Calculated properties

We ran hybrid DFT (HSE06) on BaCaSn in Pnma and found that its computed least direct gap is 0.69 eV, its computed band gap with spin-orbit coupling is 0.58 eV and its computed least direct gap with spin-orbit coupling is 0.61 eV.

We ran DFT (r2SCAN) on Sr4Mg3Ag2 in C2/m and found that its elastic constant (C44) is 14.1 GPa, its elastic constant (C55) is 9.3 GPa, its elastic constant (C66) is 19.2 GPa, its elastic constant (C15) is -2.5 GPa, its elastic constant (C25) is -1.9 GPa and its elastic constant (C35) is 3.1 GPa.

We ran DFT (r2SCAN) on hexagonal Ru₆YP₄ in No. 187 and found that its states at the Fermi level is 0.38 per eV per atom.

When zero-dimensional perovskite tetracesium lead hexabromide in No. 167 is calculated with r2SCAN+rVV10, the electron density of states mass is 1.2 m_e, the effective density of conduction states at 300 K is 3.2e+19 per cm³, the distance to the next conduction band is 0.17 eV, the hole mass is 7.2 m_e, the hole density of states mass is 9.8 m_e and the effective density of valence states at 300 K is 7.7e+20 per cm³.

When tetragonal NbHf₂B₂ in No. 127 is calculated with DFT (r2SCAN), the quadrupole coupling size (Nb) is 61.7 MHz, the highest NQR line (Nb) is 10.3 MHz, the field gradient Vzz (B) is 0.36 ×10²¹ V/m², the field gradient's asymmetry (B) is 0.28, the quadrupole coupling size (B) is 0.349 MHz and the highest NQR line (B) is 0.177 MHz.

When hole self-trapping in hexagonal Zr₂N₂Se in No. 194 is calculated with DFT (r2SCAN) (remark: no self-trapped carrier was found), the trapping energy is 0.00 eV.

We ran DFT (r2SCAN) on monoclinic Au₆HfY₂ in No. 12 and found that its absorption of a small sphere in water (400 to 700 nm) is 18 μm²/μm³ and its absorption of a small sphere in water (700 to 1350 nm) is 6.9 μm²/μm³.

When MoNi2Pd5 in Pbam is calculated with DFT (r2SCAN), the resistivity times mean free path along worst axis is 23.3 ×10⁻¹⁶ Ω m².

We ran r2SCAN+U on tetragonal FeCo₂F₆ in No. 136 and found that its energy above hull is 2 meV/atom and its density is 4.48 g/cm³.

When trigonal ZnS (zinc sulfide) in No. 156 (at 600 K) is calculated with DFT (r2SCAN), the median free path (heat carriers) is 120 nm, the median speed (heat carriers) is 2.7 km/s and the median lifetime (heat carriers) is 44 ps.

When cubic TiScN₂ in No. 227 is calculated with DFT (r2SCAN), the computed band gap is 0.0 eV.

When PbCO3 in Pmmn is calculated with r2SCANh, the computed smallest direct gap is 5.068 eV and the median energy of the optical transitions is 8.569 eV. In experiments on PbCO3 (Pnma), the band gap is 4.4 eV.

When TiSTe in P-3m1 (-1.5% biaxial strain in the (0001) plane) is calculated with rVV10, the lowest optical phonon at the zone centre (negative if imaginary) is 32.16 cm⁻¹.

When monoclinic NiTi₄Hf₂Sb in No. 6 (-1.6% biaxial strain in the (100) plane) is calculated with DFT (r2SCAN), the volume is 17 Å³ per atom.

We ran DFT (r2SCAN) on orthorhombic GaZnRh₂Sr₂ in No. 72 and found that its volume is 23 Å³ per atom.

We ran DFT (r2SCAN) on orthorhombic SnGa₂Ir in No. 63 and found that its interband ε2 (0.5 eV) is 22, its interband ε2 (0.75 eV) is 24, its interband ε2 (1 eV) is 40, its interband ε2 (1.25 eV) is 34, its interband ε2 (1.5 eV) is 30 and its interband ε2 (2 eV) is 25.

When monoclinic KTaAs₂O₈ in No. 12 is calculated with DFT (r2SCAN), the quadrupole coupling size (Ta) is 700 MHz, the highest NQR line (Ta) is 140 MHz, the field gradient Vzz (As) is -13.1 ×10²¹ V/m², the field gradient's asymmetry (As) is 0.17, the quadrupole coupling size (As) is 98.5 MHz and the highest NQR line (As) is 49.5 MHz.

When I_Se in monoclinic SrTeSe₂ in No. 6 (site 2c at -0.01 0.25 0.65, in the growth that favours it most) is calculated with r2SCAN+rVV10 with HSE06 band edges, the formation energy with Fermi level at valence band top (charge +1) is 0.77 eV and the formation energy with Fermi level at valence band top (charge 0) is 1.70 eV.

We ran DFT (r2SCAN) on tetragonal AuRu₃Sc₄ in No. 123 and found that its mean Bader basin volume (Sc) is 10.2 Å³, its mean Bader basin volume (Ru) is 23.2 Å³ and its mean Bader basin volume (Au) is 25.1 Å³.

When tetragonal GaZn₂Ni₅ in No. 139 is calculated with DFT (r2SCAN), the energy of formation is -0.2 eV per atom.

When C2Cl3N in Cmc21 (at 3 GPa) is calculated with DFT (r2SCAN), the hole mass (harmonic mean over directions) is 1.819 m_e.

When S vacancy in SrGaAlS4 in P4/nbm (in the growth that favours it most) is calculated with r2SCAN with HSE06 band edges (remark: further charges may be stable), the formation energy with Fermi level in mid gap is 1.78 eV.

We ran DFT (r2SCAN) on RbAlSbH in P63mc and found that its elastic Debye temperature is 252.7 K.

When tetragonal AlRh₂Cs₂As₂Te₂ in No. 115 is calculated with DFT (r2SCAN), the energy of formation is -0.8 eV per atom.